Calculated properties

| Formula | Space group | Case | Theory | Result |
|---|---|---|---|---|
| BaLaAgSe2S | Cmcm | N on the S site (N_S) | DD-RSH-CAM | (-1/0) defect level above the top of the valence band 0.80 eV; (-1/0) defect level below the bottom of the conduction band 1.81 eV |
| Zr6O | P-31m | - | r2SCAN | ε2^inter(0.5 eV) 51; ε2^inter(0.75 eV) 47; ε2^inter(1 eV) 37; ε2^inter(1.25 eV) 34; ε2^inter(1.5 eV) 34; ε2^inter(2 eV) 26 |
| ScZrS | P4/nmm | - | r2SCAN | free-carrier plasma energy without interband screening 3.69 eV; smallest principal Drude plasma energy ħω_p 3.52 eV; lowest plasmon energy 18.01 eV; solar absorptance of an opaque sample 49 %; visible transmittance T_vis at a film thickness of 10 nm 40 %; energy width ΔE of the hyperbolic window 0.00 eV |
| Cu3AsS4 | P-43m | - | r2SCAN | principal component of the electric field gradient at the copper site 4.13 ×10²¹ V/m²; asymmetry parameter η of the Cu EFG tensor 0.00; Cu quadrupolar coupling magnitude 22.0 MHz; highest-frequency Cu NQR line 11.0 MHz; principal component of the electric field gradient at the arsenic site 0.00 ×10²¹ V/m²; principal component of the electric field gradient at the sulfur site 18.4 ×10²¹ V/m² |